Calculations on B1 Ni3 Y1 Zn1 in P6/mmm, no. 191 with DFT (r2SCAN) yield a formation energy of -0.5 eV per atom. With DFT (r2SCAN), we obtain for Nb2 Ni1 O6 in C2/m, no. 12 a compression modulus of 122 GPa. With DFT (r2SCAN), we obtain for La1 Ni4 Si4 in I4/m, no. 87 a ratio of absorption cross-section to particle volume for a small sphere suspended in water at wavelengths of 400 to 700 nm of 13 μm²/μm³ and a ratio of absorption cross-section to particle volume for a small sphere suspended in water at wavelengths of 700 to 1350 nm of 4.3 μm²/μm³. Calculations on the (110) surface of Ni2BeSi in Fm-3m with DFT (r2SCAN) yield a ΔE_H* (r2SCAN) of -0.58 eV, an E<sub>ads</sub> of CO (r2SCAN) of -1.32 eV and a r²SCAN adsorption energy difference ΔE_H − ΔE_CO of 0.74 eV. Calculations on Na3Sr3P2Sb in P-62m with DFT (PBEsol) (remark: doubtful) yield a mean electronic dielectric constant ε<sub>∞</sub> of 8.593 and a directionally averaged long-wavelength refractive index of 2.931. With r²SCAN+rVV10, we obtain for rocksalt SnTe in Fm-3m, no. 225 a crystal density of 6.45 g/cc, a ΔE vs. competing phases of -39 meV per atom, a cohesive energy (E<sub>coh</sub>) of 3.27 eV per atom and a DOS at the Fermi level of 0.00 per eV per atom. Experiment gives SnTe (Fm-3m) a density of 6.445 g/cm³ (β, cubic) and a cohesive energy of 568 kJ/mol (heats of formation). Calculations on Cd1 Ga1 Sm1 in P-62m, no. 189 with DFT (r2SCAN) yield a Sm 5d orbital occupancy per atom of 2.3, a mean energy of the filled samarium 5d states measured from the Fermi level of -2.08 eV, a Cd 4d orbital occupancy per atom of 9.9, a mean energy of the filled cadmium 4d states measured from the Fermi level of -9.30 eV, a Ga 4s orbital occupancy per atom of 1.3 and a mean energy of the filled gallium 4s states measured from the Fermi level of -6.38 eV. With r²SCAN shifted to the HSE06 gap, we obtain for ZrTiCo2Sb2 in Pm a static refractive index n(0) of 4.14, an electronic dielectric constant of 17.1, a n(589 nm) of 6.23, a static electronic birefringence of 0.010, a birefringence Δn at 589 nm of 0.117 and a threshold energy for direct absorption of 1 per micrometer of 2.01 eV. With DFT (r2SCAN), we obtain for Au3 Ba2 Ge4 Mg1 in P-4m2, no. 115 a density of states at the Fermi level of 0.38 per eV per atom. Calculations on a neutral Al vacancy (VAl) in Al3 Ga1 Li4 O8 in R-3m, no. 166 (aluminum-rich environment) with DFT (r2SCAN) yield an energy of formation of 12.6 eV. With hybrid DFT (HSE06), we obtain for Ru1 Ti2 Zn1 in P4/mmm, no. 123 a Debye characteristic temperature from elastic data of 481.8 K. With DFT (PBEsol), we obtain for Ta2WAl3 in R-3m a N(E) within ~0.2 eV of E<sub>F</sub> of 0.627 states/eV per atom, a modulus of rigidity (Hill average) of 108.5 GPa, a VRH Young's modulus of 273.0 GPa, a C11 of 322.5 GPa, a C12 of 133.9 GPa and a C13 of 111.7 GPa. Calculations on Fe5 Li2 O16 P4 in P-1, no. 2 with r²SCAN+U yield a largest magnetic moment from the spin density integrated over an atomic sphere of 3.47 Bohr magnetons. With DFT (r2SCAN), we obtain for Ga11 N1 O15 in P1, no. 1 a formation energy of -1.9 eV per atom. With r²SCAN+rVV10 shifted to the HSE06 gap, we obtain for Br9 Cs3 Mg1 Pb2 in P-3m1, no. 164 a threshold energy for direct absorption of 1 per micrometer of 3.61 eV, a calculated absorption onset relative to the band gap of 0.14 eV, a threshold energy for direct absorption of 10 per micrometer of 3.84 eV, a coefficient of direct absorption for 589 nm light of 0.00 per μm and a photovoltaic efficiency limit of a 0.5 μm film from direct optical transitions of 0.8 %. With DFT (r2SCAN), we obtain for O5 S2 Y2 Zr2 in I4/mmm, no. 139 a calculated E<sub>g</sub> (direct) of 2.70 eV.